r²SCAN+U+rVV10 run on Cu2Si2O5 (space group P2/c, No. 13) finished: volume of the unit cell = 498.6 Å³, number of formula units Z = 4, volume per atom = 13.85 Å³
hybrid DFT (HSE06) run on BeMg2Te2Se (space group Cm, No. 8) finished: volume of the unit cell (Z = 4) = 658.4 Å³, volume per atom = 27.43 Å³
DFT-PBEsol run on RuCu (space group Pm-3m, No. 221) finished: volume of the unit cell = 24.78 Å³, number of formula units Z = 1
PBE+D3(BJ) run on BaBiO2Br (space group I4mm, No. 107) finished: volume of the unit cell = 231.1 Å³, number of formula units Z = 2